DFT results

According to r²SCAN, Li8Nb8WMo9B54 [P31m] has a heat of formation of -0.56 eV/atom.